DFT results

BeCs2SiO4 in C2, monoclinic (temperature: 300) was studied in Boltzmann equation in PET-MAD, on a structure that the potential relaxed and DFT didn't, where its share of the lattice thermal conductivity that is tunnelling between modes at 300 K by the Boltzmann equation in a learned potential equals 6 %, its share of the heat-carrying phonons' scattering that is by four-phonon collisions at 300 K by the Boltzmann equation in a learned potential equals 13 % and its free path beyond which half of the heat is carried at 300 K by the Boltzmann equation in a learned potential equals 7.1 nm.